Computed values

- Cu₁₆Mg₈GeSi₈Se₂₃S₈ (Cm, No. 8): r²SCANh unit cell volume (128 atoms) 2707 Å³
- CaBi3 (Pm-3m): DFT-LDA unit cell volume (Z = 1) 114.9 Å³
- pyrochlore Lu₂V₂O₇: r²SCAN+U unit cell volume (88 atoms) 971.5 Å³
- SrNi₃Ge₂ (P6₃/mmc, No. 194): GGA-PBE unit cell volume (Z = 2) 202.6 Å³, volume per atom 16.88 Å³
- Sc2GaN3 (P-3m1): PET-MAD-S 1.6 (machine-learned potential) unit cell volume 63.79 Å³, number of formula units Z 1, volume per atom 10.63 Å³
- Li4Cu3FeF12 (P-1): PBE+U unit cell volume 218.8 Å³, number of formula units Z 1
- SrInGeH (P3m1, No. 156): r2SCAN meta-GGA unit cell volume 87.74 Å³, number of formula units Z 1
- AgAlO2 (P63/mmc): PBEsol+D3 unit cell volume (Z = 2) 87.03 Å³, volume per atom 10.88 Å³
- Pt₃S₂Se₂Te₂ (P3m1, No. 156): BEEF-vdW unit cell volume 208.1 Å³, number of formula units Z 1, volume per atom 23.12 Å³
- HgZn₄Te₅ (R3m, No. 160): MACE-MPA-0 (machine-learned potential) unit cell volume (hexagonal axes) 935.7 Å³, number of formula units Z 3, volume per atom 31.19 Å³
- LuPaPt₄ (I4mm, No. 107): r2SCAN meta-GGA unit cell volume (12 atoms) 229.2 Å³, volume per atom 19.10 Å³
- CaPb₂ (P6₃/mmc, No. 194): GGA-PBEsol unit cell volume 185.3 Å³, number of formula units Z 2
- Li₂BaMg₃ (P6/mmm, No. 191): r²SCAN+rVV10 unit cell volume (Z = 3) 506.3 Å³
- 2H-copper scandium oxide: r2SCAN meta-GGA unit cell volume 101.7 Å³, number of formula units Z 2
- ordered Zr₀.₅Ti₀.₅Se₂.₅S₀.₅ (Pm, No. 6): r²SCAN+D3(BJ) unit cell volume 178.1 Å³, number of atoms in the cell 8
- monoclinic lithium zirconate (C2/c, No. 15): HSE06 hybrid DFT unit cell volume 242.4 Å³, number of formula units Z 4
- Sc2Ge2TeF13 (P21/c): r²SCAN+rVV10 unit cell volume (72 atoms) 958.3 Å³
- RbFeTe2 (C2/c): r2SCAN meta-GGA unit cell volume 583.7 Å³, number of formula units Z 4
- B2 ScPt: r2SCAN meta-GGA unit cell volume 35.40 Å³, number of formula units Z 1
- Al₃P₂As (Imm2, No. 44): PET-OMat-S (machine-learned potential) unit cell volume (Z = 2) 260.5 Å³, volume per atom 21.71 Å³
- Ti₃Ru₆AlGe₂ (Immm, No. 71): r2SCAN meta-GGA unit cell volume (24 atoms) 331.2 Å³
- CeMnO3 (Pnma): r2SCAN meta-GGA unit cell volume 242.4 Å³, number of atoms in the cell 20
- Ag₄InSn₂Sb (Pmm2, No. 25): r2SCAN meta-GGA (remark: doubtful: it relaxed to a cell whose proportions differ from the given one's by over 8%) unit cell volume (8 atoms) 179.6 Å³
- Ti3Pt (Pm-3n): rVV10 unit cell volume (Z = 2) 130.0 Å³
- ordered CdTe₀.₂₅S₀.₇₅ (Pm3̄m, No. 221): GGA-PBEsol unit cell volume (8 atoms) 172.5 Å³
- Sr₃GeO₅ (P4̄3m, No. 215): MACE-MPA-0 (machine-learned potential) unit cell volume (9 atoms) 154.1 Å³, volume per atom 17.12 Å³
- CaNb₁₀O₁₈ (Pc, No. 7): r2SCAN meta-GGA unit cell volume 702.4 Å³, number of formula units Z 2, volume per atom 12.11 Å³
- Ho₃FeB₇ (Cmcm, No. 63): GGA-PBE unit cell volume 491.9 Å³, number of formula units Z 4
- Fe₃Ni₂Al₅ (R3̄m, No. 166): r2SCAN meta-GGA unit cell volume (hexagonal axes, Z = 3) 356.4 Å³
- Ga₂PSb (Cm, No. 8): HSE06 hybrid DFT unit cell volume 389.1 Å³, number of formula units Z 4
- cubic rubidium hexabromostannate: MS2 unit cell volume (36 atoms) 1259 Å³
- palladium ditelluride (P3̄m1, No. 164): GGA-PBE unit cell volume 75.34 Å³, number of formula units Z 1